Compound; Space group; Method; Remark; Result
CoNi3; I4/mmm; hybrid DFT (HSE06); doubtful: the cell isn't fully relaxed; "cell volume V (Z = 2) 89.51 Å³; volume per atom 11.19 Å³"
RbZnSb; P6_3/mmc; SevenNet-0+D3(BJ) (machine-learned potential); -; unit-cell volume (Z = 2) 194.5 Å³
double perovskite strontium aluminum tantalate; -; MACE-MPA-0 (machine-learned potential); -; "volume of the unit cell (40 atoms) 485.8 Å³; volume per atom 12.15 Å³"
NaGaGeBrCl5; P1; DFT (LDA); -; "volume of the conventional unit cell 210.4 Å³; number of formula units Z 1"
scheelite-type zirconium orthogermanate; -; PET-OMat-S+D3(BJ) (machine-learned potential); -; "volume of the conventional unit cell (24 atoms) 253.8 Å³; volume per atom 10.57 Å³"
La2ScAlO6; R-3; SevenNet-0 (machine-learned potential); -; unit cell volume (hexagonal axes, 30 atoms) 369.4 Å³
A15 Mo3Ge; -; DFT (r2SCAN); -; "cell volume 120.1 Å³; number of atoms in the cell 8"
NiGaGe; F-43m; DFT (r2SCAN); -; cell volume (Z = 4) 177.8 Å³
Pb2Zn3SeTe4; I4mm; DFT (PBEsol); -; cell volume V (Z = 2) 536.6 Å³
MnPdGa; P63/mmc; DFT (r2SCAN); -; unit cell volume (Z = 4) 181.1 Å³
AlPb2NbO6; Pmm2; SevenNet-l3i5 (machine-learned potential); -; "cell volume 128.1 Å³; number of atoms in the cell 10"
SrSnWO6; P-31c; DFT (r2SCAN); -; unit cell volume (Z = 2) 260.8 Å³
Mg2CdHg3O6; C2/m; DFT (PBEsol); -; cell volume (24 atoms) 341.3 Å³
Li2ScCuSb2; P3m1; DFT (r2SCAN); -; "cell volume V 112.6 Å³; number of atoms in the cell 6; volume per atom 18.76 Å³"
BaCaMgTeO6; F-43m; DFT (r2SCAN); -; "unit cell volume (40 atoms) 506.7 Å³; volume per atom 12.67 Å³"
InAl2BN4; Cm; DFT (r2SCAN); -; "volume of the unit cell 168.3 Å³; number of formula units Z 2"
Li2IrCd; F-43m; rev-vdW-DF2; -; volume of the conventional unit cell (Z = 4) 250.1 Å³
In2Al2NAs3; Amm2; DFT (PBEsol); -; "unit cell volume 344.8 Å³; number of atoms in the cell 16"
HfIrZn; Cmcm; DFT (r2SCAN); -; cell volume (Z = 4) 200.6 Å³
Y4BSeS2; P2/m; DFT (PBEsol); -; unit cell volume (8 atoms) 166.5 Å³
Os4Au5; I4/mmm; hybrid DFT (HSE06); -; "conventional cell volume 285.9 Å³; number of atoms in the cell 18"
Cs3NiO4; P21/m; r²SCAN+rVV10; -; "unit-cell volume 356.2 Å³; number of atoms in the cell 16; volume per atom 22.26 Å³"
SnZn2Te3; I4/mmm; PET-MAD-S 1.6 (machine-learned potential); -; volume of the unit cell (12 atoms) 317.3 Å³
3C-SiC; F-43m; WC; -; "unit cell volume 84.01 Å³; number of atoms in the cell 8"
Mg2SiS4; I-42m; DFT (r2SCAN); -; "unit cell volume (Z = 2) 327.9 Å³; volume per atom 23.42 Å³"
RbCoOSe; P2_1; r²SCAN+rVV10; -; cell volume V (Z = 4) 382.1 Å³
Tl5Mg3Br12; P-62m; r²SCAN+rVV10; -; "unit cell volume 596.2 Å³; number of atoms in the cell 20"
TaWSe2S2; P-6m2; DFT (PBE); -; "unit cell volume (6 atoms) 138.2 Å³; volume per atom 23.03 Å³"
PtIBr; P3m1; r²SCAN+D4; -; cell volume V (Z = 3) 283.8 Å³
K2Mg2SbBi; I-4m2; hybrid DFT (HSE06); -; unit cell volume (48 atoms) 1578 Å³
niobium monoarsenide; P-6m2; optB88-vdW; -; "unit-cell volume (Z = 1) 36.15 Å³; volume per atom 18.08 Å³"
Ca2Fe2CP2; C2/m; DFT (r2SCAN); -; cell volume (Z = 2) 225.1 Å³